Simulation summary

OsPa2 in #140 was studied in r2SCAN+rVV10, where its unit cell volume equals 260.9 Å³ and its number of formula units Z equals 4.

Cl2K4S3 in #36 was studied in r2SCAN+rVV10, where its conventional cell volume (36 atoms) equals 1021 Å³ and its volume per atom equals 28.35 Å³.

Within r2SCAN+rVV10, C15 Co2La in #227 is found to have a volume of the unit cell (Z = 8) of 387.4 Å³.

Within PBE, hcp Ni in P63/mmc is found to have a unit cell volume (2 atoms) of 21.83 Å³.

Ge3Si2Sn5 in #8 was studied in PBE, where its volume of the conventional unit cell equals 579.8 Å³ and its number of formula units Z equals 2.

Within PET-OMat-S (machine-learned potential), FeP2Sc3Y3 in #38 is found to have a cell volume V of 379.7 Å³ and a number of formula units Z of 2.

Within r2SCAN+U, LiMnCl3 in C2/m is found to have a cell volume of 427.6 Å³ and a number of atoms in the cell of 20.

Within PET-OMat-S (machine-learned potential), IrRbS2 in #160 is found to have a volume of the unit cell (hexagonal axes) of 259.8 Å³ and a number of atoms in the cell of 12.